Computed values

W3VS7Te [P3m1] was studied in PBEsol+DMFT, where its electronic heat capacity coefficient γ equals 12.66 mJ/(mol K²). Within PBEsol+DMFT, a thin (100)-oriented layer of NiYSiN (thickness t ≈ 7 Å (ordered-cell indices)) is found to have an electronic heat capacity coefficient γ of 6.524 mJ/(mol K²). Within PBEsol+DMFT, CdRh2In [Fm-3m] is found to have an electronic heat capacity coefficient γ of 4.296 mJ/(mol K²). VPtSe4 [C2/m] was studied in PBEsol+DMFT, where its electronic heat capacity coefficient γ equals 32.976 mJ/(mol K²).